{"compound": "fluorite-type MgF2", "method": "vdW-DF-cx", "cell volume V [Å³]": 124.7, "number of formula units Z": 4}
{"compound": "InHo3", "space_group": "#221", "method": "r2SCAN", "cell volume V [Å³]": 111.0, "number of atoms in the cell": 4}
{"compound": "NiAsSe", "space_group": "#198", "method": "r2SCAN", "cell volume V [Å³]": 199.2, "number of formula units Z": 4}
{"compound": "Rb3Lu2CrO6", "space_group": "C2/m", "method": "r2SCAN", "cell volume [Å³]": 362.6, "number of formula units Z": 2}